## Os<sub>3</sub>RuP<sub>8</sub> (C2/m, #12)
PBEsol results
unit cell volume: 347.8 Å³
number of formula units Z: 2

## Ni2AgSn4 (R-3m)
PBEsol results
unit cell volume (hexagonal axes): 408.6 Å³
number of formula units Z: 3

## γ2-Mn<sub>5</sub>Al<sub>8</sub> (R3m, #160)
r2SCAN results
unit cell volume (hexagonal axes, Z = 6): 1113 Å³

## Sr<sub>3</sub>Y<sub>2</sub>Si<sub>3</sub> (Cmce, #64)
r2SCAN results
unit cell volume: 1869 Å³
number of formula units Z: 8
volume per atom: 29.20 Å³

## FrAuS (Cmcm, #63)
PBEsol results
unit cell volume (Z = 4): 410.3 Å³
volume per atom: 34.19 Å³

## Mg2AgBr5 (Cmcm)
r2SCAN+D3(BJ) results
unit cell volume: 857.8 Å³
number of formula units Z: 4
volume per atom: 26.80 Å³

## ZrSi<sub>4</sub>C<sub>3</sub>Ge<sub>2</sub> (Imm2, #44)
r2SCAN+rVV10 results
unit cell volume: 293.2 Å³
number of atoms in the cell: 20
volume per atom: 14.66 Å³

## zinc-blende ZnS (F-43m, #216)
LDA results
unit cell volume: 149.2 Å³
number of formula units Z: 4

## Bi2Sc4SeTe8 (Cm)
r2SCAN+D3(BJ) results
unit cell volume: 935.2 Å³
number of formula units Z: 2

## zinc-blende silicon carbide
PET-MAD-S 1.6 (machine-learned potential) results
unit cell volume: 82.78 Å³
number of atoms in the cell: 8

## Hf2PtSe6Te2V (Pm)
rev-vdW-DF2 results
unit cell volume: 291.5 Å³
number of atoms in the cell: 12

## LaPdAs (Cmcm, #63)
r2SCAN results
unit cell volume (Z = 4): 269.4 Å³